DFT results

Compound	Space group	Case	Functional	Remark	Result
wurtzite InP	No. 186	Ti atom occupying an In lattice site, substituted fraction x = 1/24	r2SCAN+rVV10	-	net spin moment of the cell 1 μB; largest spin moment on one atom 0.766 μB
Br6 Cd1 V2	-	neutral Br-site vacancy (next to 1 Cd and 2 V) in a sheet, 27-atom host supercell	PBEsol	not the ground state	net spin moment of the cell 17 μB; largest spin moment on one atom 2.535 μB
B2 RhAl	-	Ru atom occupying an Al lattice site, doped with 12.5% ruthenium	mBEEF	doubtful	net spin moment of the cell 2.222 μB
Hf2 S8 Sn1 Ti1	No. 156	neutral S-site vacancy (site 4 of 8), 36-atom host supercell	rVV10	doubtful: the moment doesn't fit the electron count, so bands are partly filled on this k-mesh	net spin moment of the cell 1.823 μB; largest spin moment on one atom 0.490 μB